DFT results

Within HSEsol+SOC, a thin film exposing the (111) face of Ti$_{3}$Te (about 7 Å thick) is found to have a calculated band gap of 0.00 eV.
Within M06-SX, RbAsS2 [Cc] (+1% biaxial strain in the (010) plane) is found to have a calculated smallest direct gap of 3.108 eV.
Within LDA, ordered K$_{0.5}$Li$_{0.5}$Sn$_{2}$I$_{5}$ [I422] (remark: doubtful: it includes the strain energy of another functional's geometry) is found to have a formation energy of -0.94 eV/atom.
Within r2SCAN+U, δ-manganese(II) orthogermanate (101) (outermost layer O, subsurface O, from the bulk band edges) is found to have a surface ionization energy of 4.71 eV.
Hf8Pd3In [P4/mmm] was studied in r²SCAN, where its interband ε2 (0.5 eV) equals 49, its interband ε2 (0.75 eV) equals 31, its interband ε2 (1 eV) equals 26, its interband ε2 (1.25 eV) equals 25, its interband ε2 (1.5 eV) equals 25 and its interband ε2 (2 eV) equals 25.
Within r²SCAN, AgCuPdF$_{6}$ [P4$_{2}$nm] is found to have a site moments (Ag) of 0.23 μB, a site moments (Cu) of 0.93 μB and a site moments (Pd) of -1.18 μB.
BiGaO$_{2}$S [P4mm] was studied in r²SCAN, where its electron mass (in the ab plane) equals 0.30 m_e and its electron mass (along c) equals 0.37 m_e.
TaW$_{3}$ [P2/m] was studied in r²SCAN, where its elastic constant (C11) equals 435 GPa, its elastic constant (C12) equals 216 GPa, its elastic constant (C13) equals 214 GPa, its elastic constant (C22) equals 464 GPa, its elastic constant (C23) equals 200 GPa and its elastic constant (C33) equals 466 GPa.
Ca2Mg3Ga [Cm] was studied in r²SCAN, where its electrons per atom (filled shells, Ga 4s) equals 1.7, its band centre from the Fermi level (filled shells, Ga 4s) equals -5.97 eV, its electrons per atom (filled shells, Ga 4p) equals 3.8 and its band centre from the Fermi level (filled shells, Ga 4p) equals -1.58 eV.
Sr$_{2}$Cu$_{2}$ZrS$_{5}$ (31-1) [C2/m] (outermost layer Cu, subsurface SrS, from the bulk band edges) was studied in HSE, where its surface electron affinity equals 3.57 eV.
GeGaAsSe [P3m1] was studied in PET-OMAD-S+D3(BJ) (machine-learned potential), where its volume equals 22.4 Å³/atom.
BiNi$_{2}$FeO$_{6}$ [R3] was studied in r2SCAN+U, where its bulk over shear modulus equals 2.24, its longitudinal sound speed equals 6.29 km/s, its transverse sound speed equals 3.33 km/s, its mean sound speed equals 3.72 km/s, its Debye temperature equals 498 K and its minimum lattice thermal conductivity equals 1.5 W/(m K).
R-3m PtCoO2(0001) on I4/mmm SnF4(001) was studied in r2SCAN+rVV10, where its shortest distance across equals 2.02 Å and its interface dipole equals -2.14 eV.
Within r²SCAN, ordered Mg$_{2.5}$Zn$_{0.5}$Pd$_{2}$ [P4/mmm] is found to have a formation energy of -0.60 eV/atom.
Within r2SCAN+rVV10, CuInZrTe$_{3}$ [Cmcm] is found to have a reflectance (450 nm) of 45 %, a reflectance (550 nm) of 48 %, a reflectance (633 nm) of 49 % and a reflectance (650 nm) of 49 %.
ThCoC2 [Amm2] was studied in r²SCAN, where its mean Bader basin volume (Th) equals 19.7 Å³, its mean Bader basin volume (Co) equals 12.1 Å³ and its mean Bader basin volume (C) equals 10.4 Å³.